Computed values

hybrid DFT (HSE06) predicts that O5Sc2Si in P2_1/c has a computed direct band gap of 6.22 eV.